Calculated properties

Q: What does DFT-r2SCAN give for Zr₈Fe₂Rh intermetallic (C2/m)?
A: The mean Bader charge on zirconium atoms is 0.81 e, the mean Bader charge on iron atoms is -2.04 e and the mean Bader charge on rhodium atoms is -2.40 e.

Q: What does DFT-r2SCAN give for YPtIn₄ intermetallic (Cmcm)?
A: The mean Bader charge on yttrium atoms is 1.65 e, the mean Bader charge on platinum atoms is -1.60 e and the mean Bader charge on indium atoms is -0.01 e.

Task: estimate the DFT-r2SCAN result for CdO (P63/mmc).
Answer: mean Bader charge on cadmium atoms 1.23 e and mean Bader charge on oxygen atoms -1.23 e

Task: estimate the DFT-r2SCAN result for Mg₈IrPt₂ intermetallic (C2/m).
Answer: mean Bader charge on magnesium atoms 1.51 e, mean Bader charge on iridium atoms -4.62 e and mean Bader charge on platinum atoms -3.73 e

Task: estimate the r2SCAN+U result for copper chromium oxide (Cu₆CrO₈) (Pm3̄).
Answer: mean Bader charge on copper atoms 1.10 e, mean Bader charge on chromium atoms 1.99 e and mean Bader charge on oxygen atoms -1.07 e

Task: estimate the r2SCAN+U result for Ba3FeO4 (R-3c).
Answer: mean Bader charge on barium atoms 1.51 e, mean Bader charge on iron atoms 1.12 e and mean Bader charge on oxygen atoms -1.41 e

Task: estimate the DFT-r2SCAN result for NaCuS2 (Pnnm).
Answer: mean Bader charge on sodium atoms 0.86 e, mean Bader charge on copper atoms 0.68 e and mean Bader charge on sulfur atoms -0.77 e

Q: What does DFT-r2SCAN give for strontium metagermanate (P2₁/c)?
A: The mean Bader charge on strontium atoms is 1.66 e, the mean Bader charge on germanium atoms is 2.43 e and the mean Bader charge on oxygen atoms is -1.37 e.

Q: What does r2SCAN+rVV10 give for Y4Se2S (R-3m)?
A: The mean Bader charge on yttrium atoms is 1.23 e, the mean Bader charge on selenium atoms is -1.58 e and the mean Bader charge on sulfur atoms is -1.78 e.

Q: What does DFT-r2SCAN give for Y₄CSeS₂ (P2/m)?
A: The mean Bader charge on yttrium atoms is 1.78 e, the mean Bader charge on carbon atoms is -2.39 e, the mean Bader charge on selenium atoms is -1.54 e and the mean Bader charge on sulfur atoms is -1.60 e.

Q: What does DFT-r2SCAN give for LaAg₂Al₅ intermetallic (Immm)?
A: The mean Bader charge on lanthanum atoms is 1.46 e, the mean Bader charge on silver atoms is -2.24 e and the mean Bader charge on aluminum atoms is 0.60 e.

Task: estimate the DFT-r2SCAN result for ScTiFe2 (P4/mmm).
Answer: mean Bader charge on scandium atoms 1.39 e, mean Bader charge on titanium atoms 1.15 e and mean Bader charge on iron atoms -1.27 e